First-principles data

orthorhombic SrZr5N7 (Cmcm, no. 63) by r2SCAN → nearest neighbours (Zr–N) 2.02 Å, nearest neighbours (Sr–N) 2.51 Å
tetragonal CaAg4 (I4/m, no. 87) by r2SCAN → nearest neighbours (Ag–Ag) 2.81 Å, nearest neighbours (Ca–Ag) 3.06 Å
CsIBr6 (C2/m) by r2SCAN+rVV10 → nearest neighbours (Br–Br) 2.39 Å, nearest neighbours (I–Br) 2.69 Å, nearest neighbours (Cs–Br) 3.58 Å
cubic YMgAgGa (F-43m, no. 216) by r2SCAN → nearest neighbours (Mg–Ag) 2.99 Å, nearest neighbours (Y–Ag) 2.99 Å, nearest neighbours (Y–Ga) 2.99 Å
orthorhombic Sc3Mn2Ga6 (Pnma, no. 62) by r2SCAN → nearest neighbours (Mn–Ga) 2.43 Å, nearest neighbours (Sc–Ga) 2.72 Å
orthorhombic Sc2NiSi3 (Fmmm, no. 69) by r2SCAN → nearest neighbours (Ni–Si) 2.16 Å, nearest neighbours (Sc–Si) 2.89 Å
monoclinic Ba3(PO4)2 (P21/c, no. 14) by r2SCAN → nearest neighbours (P–O) 1.54 Å, nearest neighbours (Ba–O) 2.57 Å
monoclinic BiCdSe2Br (C2/m, no. 12) by r2SCAN+rVV10 → nearest neighbours (Cd–Se) 2.70 Å, nearest neighbours (Bi–Se) 2.74 Å, nearest neighbours (Cd–Br) 2.83 Å
monoclinic K2In2RuO6 (C2/m, no. 12) by r2SCAN → nearest neighbours (Ru–O) 2.02 Å, nearest neighbours (In–O) 2.18 Å, nearest neighbours (K–O) 2.70 Å
monoclinic C14H14AgClN4O6 (C2/c, no. 15) by r2SCAN+rVV10 → nearest neighbours (Ag–N) 2.18 Å
rhombohedral CsPaAs2 (R-3m, no. 166) by r2SCAN+rVV10 → nearest neighbours (Pa–As) 2.85 Å, nearest neighbours (Cs–As) 3.67 Å
tetragonal Sr2Rh4GaAs3 (P-4m2, no. 115) by r2SCAN → nearest neighbours (Rh–As) 2.46 Å, nearest neighbours (Rh–Ga) 2.50 Å, nearest neighbours (Sr–Rh) 3.25 Å
tetragonal CuSb2Xe4F20 (I-4, no. 82) by r2SCAN+U+rVV10 → nearest neighbours (Sb–F) 1.89 Å, nearest neighbours (Cu–F) 1.92 Å, nearest neighbours (Xe–F) 1.95 Å
monoclinic Cs3Pb2PaTe6 (C2/m, no. 12) by r2SCAN+rVV10 → nearest neighbours (Pa–Te) 3.02 Å, nearest neighbours (Pb–Te) 3.25 Å, nearest neighbours (Cs–Te) 3.75 Å
La3InSn4 (Fmm2) by r2SCAN → nearest neighbours (In–Sn) 2.98 Å, nearest neighbours (Sn–Sn) 3.00 Å, nearest neighbours (La–Sn) 3.09 Å
tetragonal LaMg8Al4 (I4/mmm, no. 139) by r2SCAN → nearest neighbours (Al–Al) 2.86 Å, nearest neighbours (Mg–Al) 2.87 Å, nearest neighbours (Mg–Mg) 2.95 Å, nearest neighbours (La–Mg) 3.47 Å
CsRhMo2O8 (P-3m1) by r2SCAN → nearest neighbours (Mo–O) 1.72 Å, nearest neighbours (Rh–O) 1.98 Å, nearest neighbours (Cs–O) 3.26 Å
CaBe2Ge2-type GdIr2Si2 by r2SCAN → nearest neighbours (Ir–Si) 2.38 Å, nearest neighbours (Gd–Ir) 3.14 Å
AlBr3·6H2O (R-3c) by r2SCAN+rVV10 → nearest neighbours (O–H) 0.99 Å, nearest neighbours (Al–O) 1.88 Å, nearest neighbours (H–Br) 2.16 Å
monoclinic In3BiTe (P21/m, no. 11) by r2SCAN+rVV10 → nearest neighbours (In–Te) 2.95 Å, nearest neighbours (In–Bi) 2.98 Å
Fe2InSnO6 (P1) by r2SCAN+U → nearest neighbours (Fe–O) 1.98 Å, nearest neighbours (Sn–O) 2.04 Å, nearest neighbours (In–O) 2.10 Å
tetragonal Ti4WRu3 (P4/mmm, no. 123) by r2SCAN → nearest neighbours (Ti–Ru) 2.65 Å, nearest neighbours (Ti–W) 2.73 Å
triclinic Cu(AsF6)2 (P-1, no. 2) by r2SCAN+U+rVV10 → nearest neighbours (As–F) 1.68 Å, nearest neighbours (Cu–F) 1.90 Å
tetragonal LaPdSi (I41md, no. 109) by r2SCAN → nearest neighbours (Pd–Si) 2.46 Å, nearest neighbours (La–Pd) 3.22 Å